[r2SCAN on a learned potential's paths] tetragonal Zr2Au (space group I4/mmm), migration of the Zr vacancy, path: the easiest that leads in all three directions: energy barrier for 3D migration = 0.96 eV